monoclinic Rb2 S4 Sn2 Sr1 (C2/m, #12) by r²SCAN+rVV10 -> ΔE_hull 36 meV per atom, cohesive energy of the solid 3.81 eV/atom, mass density 3.89 g/cm³, ΔHf (incl. SOC) -1.267 eV/atom
orthorhombic C4 Hf6 P1 (Cmcm, #63) by DFT-r2SCAN -> n(Hf 5d) per atom summed over filled states 2.9, n(C 2p) per atom summed over filled states 3.4, centre of gravity of the occupied C 2p states with respect to the Fermi energy -3.47 eV, n(P 3p) per atom summed over filled states 3.8, centre of gravity of the occupied P 3p states with respect to the Fermi energy -4.38 eV